First-principles data

Compound & Space group & Functional & Result \\
\hline
Nb2HfC3 & Immm & r2SCAN+SOC & volume of the unit cell (Z = 2) 139.3 Å³ \\
Mo2Pt3Pd & Pmm2 & vdW-DF2 & unit-cell volume 100.2 Å³; number of atoms in the cell 6; volume per atom 16.70 Å³ \\